With r2SCAN meta-GGA, we obtain for MgZn4O5 in #4 a conventional cell volume of 236.2 Å³, a number of formula units Z of 2 and a volume per atom of 11.81 Å³. With GGA-PBEsol, we obtain for MnRuBiP3 in #6 a conventional cell volume (6 atoms) of 94.62 Å³. With r2SCAN+rVV10, we obtain for NdPtAsO in P4/nmm a conventional cell volume (8 atoms) of 142.1 Å³. With r2SCAN meta-GGA, we obtain for NbRhGe in #62 a conventional cell volume of 184.6 Å³, a number of formula units Z of 4 and a volume per atom of 15.38 Å³. Calculations on Nb2CrO6 in #136 with PBE+U yield a conventional cell volume of 211.9 Å³ and a number of formula units Z of 2. Calculations on BaGdAgPo3 in #63 with r2SCAN+rVV10 yield a conventional cell volume (24 atoms) of 826.6 Å³ and a volume per atom of 34.44 Å³. With GGA-PBEsol, we obtain for half-Heusler ScNiSb a conventional cell volume of 218.9 Å³, a number of atoms in the cell of 12 and a volume per atom of 18.24 Å³. With GFN1-xTB (tight binding), we obtain for WSSe in P-6m2 (remark: doubtful: it relaxed to a cell whose proportions differ from the given one's by over 8%) a conventional cell volume of 107.1 Å³ and a number of formula units Z of 2. With GGA-PBEsol, we obtain for Sc2Hf3N4 in P-3m1 a conventional cell volume (Z = 1) of 112.7 Å³ and a volume per atom of 12.52 Å³. With SG4, we obtain for InGaSb2O8 in #2 a conventional cell volume (12 atoms) of 139.6 Å³ and a volume per atom of 11.63 Å³. With GGA-PBE, we obtain for NaInO2 in #166 a conventional cell volume (hexagonal axes, Z = 3) of 155.3 Å³. With GGA-PBEsol, we obtain for FeCoSnSi3 in #5 a conventional cell volume of 160.4 Å³, a number of atoms in the cell of 12 and a volume per atom of 13.37 Å³.